Fm-3m NbN(100) on Pm-3m CsBr(100) / r2SCAN+rVV10 (remark: this method failed a lab check: work of separation) / ideal work of separation (W_sep): 0.406 J/m²
I4/mcm Ta2B(001) on Fm-3m NiO(100) / r2SCAN+rVV10 (remark: this method failed a lab check: work of separation) / ideal work of separation (W_sep): 3.86 J/m²
ZrSi2-type HfGe2(021)/orthorhombic Co2Si(101) stack / r2SCAN+rVV10 / ideal work of separation (W_sep): 3.49 J/m² / minimum atom–atom distance between film and substrate: 2.25 Å / contact potential difference Φ(film) − Φ(substrate): -0.29 eV
cubic TiIr3(111)/monoclinic MoO2(010) stack / r2SCAN+rVV10 / ideal work of separation (W_sep): 2.84 J/m² / minimum atom–atom distance between film and substrate: 1.87 Å / contact potential difference Φ(film) − Φ(substrate): -1.14 eV
orthorhombic LaRh(010)/cubic TiC(100) stack / r2SCAN+rVV10 / ideal work of separation (W_sep): 2.11 J/m² / minimum atom–atom distance between film and substrate: 2.04 Å / contact potential difference Φ(film) − Φ(substrate): -1.71 eV
P6/mmm SrAg5(0001) on Pm-3m Ni3Si(111) / r2SCAN+rVV10 / ideal work of separation (W_sep): 2.55 J/m² / minimum atom–atom distance between film and substrate: 2.49 Å / contact potential difference Φ(film) − Φ(substrate): -1.47 eV
Mo-terminated Mo2B(001)–Ba(110) interface / r2SCAN+rVV10 / separation work: 1.91 J/m² / adhesion energy Wad (capped at twice the metal's surface energy): 0.80 J/m² / contact angle: 0 deg / vertical distance across the interface: 2.87 Å
Pnma BiCuS2(001) on Cmc21 Ag2GeS3(010) / r2SCAN+rVV10 / ideal work of separation (W_sep): 0.740 J/m² / minimum atom–atom distance between film and substrate: 2.28 Å / dipole-induced potential shift at the interface: -0.361 eV
rock-salt MgO(100)/hexagonal CdS(10-10) stack / r2SCAN+rVV10 / ideal work of separation (W_sep): 0.416 J/m² / minimum atom–atom distance between film and substrate: 2.36 Å / dipole-induced potential shift at the interface: -1.17 eV
R-3m Bi2Se3(0001) on F-43m GaAs(111)B / r2SCAN+rVV10 / ideal work of separation (W_sep): 0.16 J/m² / minimum atom–atom distance between film and substrate: 2.53 Å / dipole-induced potential shift at the interface: -0.35 eV
W2B(101)–Rh(111) interface / r2SCAN+rVV10 (remark: this method failed its lab check) / separation work: 5.45 J/m² / adhesion energy Wad (capped at twice the metal's surface energy): 5.34 J/m² / contact angle: 0 deg
orthorhombic antiperovskite Sr3SiO(010)/monoclinic TaON(100) stack / r2SCAN+rVV10 / ideal work of separation (W_sep): 1.91 J/m² / minimum atom–atom distance between film and substrate: 1.97 Å / dipole-induced potential shift at the interface: -2.74 eV